Simulation summary

In2AlAs3 (No. 119), chromium atom occupying an indium lattice site, at the defect's most favorable μ limit by r²SCAN+rVV10 with HSE06 band edges => defect formation enthalpy with the Fermi energy at midgap 1.31 eV
Al2CS (No. 122), sulfur on the carbon site, at the defect's most favorable μ limit by r²SCAN with HSE06 band edges (remark: further charges may be stable) => defect formation enthalpy with the Fermi energy at midgap -0.28 eV
C9H7NO4Zn (No. 15), nitrogen-site vacancy, Δμ from equilibrium with the host's decomposition products by r²SCAN+rVV10 with HSE06 band edges => defect formation enthalpy with the Fermi energy at midgap 2.22 eV
SbPS4 (No. 2), sulfur-site vacancy, 2i site at (0.2, 0.87, 0.75), under the growth conditions most favorable for the defect by r²SCAN+rVV10 with HSE06 band edges (remark: further charges may be stable) => defect formation enthalpy with the Fermi energy at midgap 0.99 eV
LaYZn2As2O2 (No. 99), lanthanum-site vacancy, at the defect's most favorable μ limit by r²SCAN with HSE06 band edges (remark: further charges may be stable) => defect formation enthalpy with the Fermi energy at midgap 2.55 eV
CaY2ZrO6 (R3), F on O's site, site 9b at 0.06 0.67 0.27, in the growth that favours it most by r²SCAN with HSE06 band edges (remark: further charges may be stable) => defect formation enthalpy with the Fermi energy at midgap -0.88 eV
AgCu2SbS4 (No. 121), nitrogen atom occupying a sulfur lattice site, at the defect's most favorable μ limit by r²SCAN with HSE06 band edges => defect formation enthalpy with the Fermi energy at midgap 3.48 eV
KScO2 (No. 166), oxygen-site vacancy, at the defect's most favorable μ limit by r²SCAN with HSE06 band edges (remark: further charges may be stable) => defect formation enthalpy with the Fermi energy at midgap 0.72 eV
Cs2HfF6 (No. 164), barium atom occupying a cesium lattice site, at the defect's most favorable μ limit by r²SCAN with HSE06 band edges (remark: further charges may be stable) => defect formation enthalpy with the Fermi energy at midgap -1.72 eV
MgZnO2 (Pmc21), Zn vacancy, in the growth that favours it most by r²SCAN with HSE06 band edges (remark: further charges may be stable) => defect formation enthalpy with the Fermi energy at midgap 3.88 eV
RhGeTe (Pbca), interstitial H, in the growth that favours it most by r²SCAN with HSE06 band edges => defect formation enthalpy with the Fermi energy at midgap 1.17 eV
ordered Mg0.75Hg0.25Te (No. 215), magnesium-site vacancy, at the defect's most favorable μ limit by r²SCAN+rVV10 with HSE06 band edges (remark: further charges may be stable) => defect formation enthalpy with the Fermi energy at midgap 1.65 eV
BiSbTe3 (No. 10), bismuth on the antimony site, at the defect's most favorable μ limit by r²SCAN+rVV10 with HSE06 band edges => defect formation enthalpy with the Fermi energy at midgap -0.02 eV
SrZn2As2 (No. 164), zinc on the arsenic site, at the defect's most favorable μ limit by r²SCAN with HSE06 band edges => defect formation enthalpy with the Fermi energy at midgap 2.28 eV
molybdenite (MoS2) (No. 194), tungsten atom occupying a molybdenum lattice site, at the defect's most favorable μ limit by r²SCAN+rVV10 with HSE06 band edges (remark: further charges may be stable; The perfect crystal gains by a distortion that a defect or a carrier set off in another calculation, so it is probably unstable at 0 K, and these numbers are for the undistorted form) => defect formation enthalpy with the Fermi energy at midgap 0.05 eV
AgCuCdSnSe4 (No. 82), fluorine atom occupying a selenium lattice site, at the defect's most favorable μ limit by r²SCAN+rVV10 with HSE06 band edges (remark: further charges may be stable) => defect formation enthalpy with the Fermi energy at midgap 1.19 eV
MoSeS (P-3m1), N on Se's site, in the growth that favours it most by r²SCAN+rVV10 with HSE06 band edges => defect formation enthalpy with the Fermi energy at midgap 0.91 eV
half-Heusler ScPdSb, tellurium atom occupying an antimony lattice site, at the defect's most favorable μ limit by r²SCAN with HSE06 band edges (remark: further charges may be stable) => defect formation enthalpy with the Fermi energy at midgap 0.61 eV
MgTe (No. 216), zinc atom occupying a magnesium lattice site, at the defect's most favorable μ limit by r²SCAN+rVV10 with HSE06 band edges => defect formation enthalpy with the Fermi energy at midgap 0.15 eV
CaAg2O4 (No. 88), silver on the calcium site, Δμ from equilibrium with the host's decomposition products by r²SCAN with HSE06 band edges => defect formation enthalpy with the Fermi energy at midgap 1.54 eV
orthorhombic Zr2WO4(PO4)2, oxygen interstitial, at the defect's most favorable μ limit by r²SCAN with HSE06 band edges => defect formation enthalpy with the Fermi energy at midgap 2.58 eV
TiSnO4 (No. 8), tin-site vacancy, Wyckoff position 2a at (0.68, 0, 0.65), chemical potentials most favourable to the defect by r²SCAN with HSE06 band edges => defect formation enthalpy with the Fermi energy at midgap 4.34 eV
chalcopyrite MgSnP2, carbon atom occupying a phosphorus lattice site, at the defect's most favorable μ limit by r²SCAN with HSE06 band edges (remark: further charges may be stable) => defect formation enthalpy with the Fermi energy at midgap 2.75 eV
Sr6YAl(BO3)6 (R-3), F on O's site, site 18f at 0.01 0.26 0.2, in the growth that favours it most by r²SCAN with HSE06 band edges (remark: further charges may be stable) => defect formation enthalpy with the Fermi energy at midgap 0.78 eV
ordered In0.25Al0.75Sb (No. 215), cobalt atom occupying an indium lattice site, at the defect's most favorable μ limit by r²SCAN+rVV10 with HSE06 band edges => defect formation enthalpy with the Fermi energy at midgap 1.61 eV
AgCuAl2Te4 (No. 121), interstitial hydrogen atom, at the defect's most favorable μ limit by r²SCAN+rVV10 with HSE06 band edges => defect formation enthalpy with the Fermi energy at midgap 1.48 eV
CdSiAsP (No. 9), terbium atom occupying a cadmium lattice site, at the defect's most favorable μ limit by r²SCAN with HSE06 band edges => defect formation enthalpy with the Fermi energy at midgap 1.87 eV
ordered SrSe0.2S0.8 (No. 12), interstitial hydrogen atom, at the defect's most favorable μ limit by r²SCAN+rVV10 with HSE06 band edges => defect formation enthalpy with the Fermi energy at midgap 1.71 eV
CdZn4Se4S (No. 44), lithium atom occupying a cadmium lattice site, at the defect's most favorable μ limit by r²SCAN with HSE06 band edges (remark: further charges may be stable) => defect formation enthalpy with the Fermi energy at midgap -0.07 eV
Ag2InGaO4 (No. 164), interstitial hydrogen atom, Δμ from equilibrium with the host's decomposition products by r²SCAN with HSE06 band edges => defect formation enthalpy with the Fermi energy at midgap 1.09 eV
As2Se3 (No. 62), arsenic on the selenium site, 4c site at fractional coordinates (0.21, 0.25, 0.31), growth optimized for forming this defect by r²SCAN+rVV10 with HSE06 band edges (remark: The perfect crystal gains by a distortion that a defect or a carrier set off in another calculation, so it is probably unstable at 0 K, and these numbers are for the undistorted form) => defect formation enthalpy with the Fermi energy at midgap 0.61 eV
chalcopyrite CdGeAs2 (No. 122), lithium atom occupying a cadmium lattice site, at the defect's most favorable μ limit by r²SCAN+rVV10 with HSE06 band edges => defect formation enthalpy with the Fermi energy at midgap 0.51 eV